Computed values

Within r²SCAN+SOC, holes in As2Se3 in C2/m (remark: The undoped crystal's own electrons and holes change the coefficient by 10 μV/K or more up to 10¹⁸ per cm³ at 600 K and up to 10¹⁹ at 900 K, and the second set's often at heavier doping and lower temperature too. Those values, of which some even have their sign reversed, hang on the gap, and on giving electrons and holes the same relaxation time. r2SCAN usually makes a gap too narrow. HSE06 gives these bands a gap of 1.03 eV) is found to have a Seebeck coefficient at 300 K (doping 1e+18 per cm³) of 614 μV/K, a Seebeck coefficient at 300 K (doping 1e+19 per cm³) of 417 μV/K, a Seebeck coefficient at 300 K (doping 1e+20 per cm³) of 227 μV/K and a Seebeck coefficient at 300 K (doping 1e+21 per cm³) of 66 μV/K.